compound, symmetry, theory, unit cell volume (hexagonal axes) [Å³], number of atoms in the cell
GaAlAsSb, "R3m, #160", LDA, 301.8, 12